First-principles data

[r2SCAN+rVV10] Ce2K3Se6Tl (space group C2/m): distance to the next valence band = 0.67 eV
[r2SCAN+rVV10] AgBr3Na2 (space group Immm): energy above hull = 10 meV/atom, cohesive energy = 2.98 eV/atom, density = 4.38 g/cm³
[r2SCAN + spin-orbit coupling] Ba3Lu2O5Te (space group P4/mmm): valence spin splitting = 0.00 meV, valence spin splitting coefficient α = 0.00 eV Å, conduction spin splitting = 0.00 meV, conduction spin splitting coefficient α = 0.00 eV Å
[MACE-MPA-0 (machine-learned potential)] O6SrTa2 (space group C2/m): bulk modulus = 94 GPa
[r2SCAN+D3(BJ)] SSe (space group P1), -1.5% (010) biaxial strain (remark: doubtful: it relaxed to a cell whose proportions differ from the given one's by over 8%): computed smallest direct gap = 2.103 eV
[HSE06 hybrid DFT] AuLaYZn (space group P4mm): bulk modulus = 63 GPa
[r2SCAN+U+rVV10] FeOF3 (space group P-1): elastic constant (C11) = 218 GPa, elastic constant (C12) = 17.3 GPa, elastic constant (C13) = 5.9 GPa, elastic constant (C22) = 144 GPa, elastic constant (C23) = 3.9 GPa, elastic constant (C33) = 10.3 GPa
[r2SCAN + spin-orbit coupling] CrHf2Ir (space group Fm-3m): orbital moments (spins along a, Hf) = -0.021 μB, orbital moments (spins along a, Ir) = 0.016 μB